{"formula": "Zr4NiPt3Ge4", "sg": "Pm", "case": "+3% uniaxial strain along [010]", "xc": "PET-OMAD-S (machine-learned potential)", "total energy per atom referenced to zero strain [meV atom⁻¹]": 6.903, "uniaxial stress (+ tensile, − compressive) [GPa]": 4.379}
{"formula": "monoclinic ordered Ga0.4Al0.6As", "sg": "Cm", "case": "-0.8% uniaxial strain along [100]", "xc": "SevenNet-0 (machine-learned potential)", "total energy per atom referenced to zero strain [meV atom⁻¹]": 0.441, "uniaxial stress (+ tensile, − compressive) [GPa]": -0.745}